Computed values

formula, space group, method, compression modulus [GPa]
Ge5C3, P-43m, PET-OMat-S (machine-learned potential), 125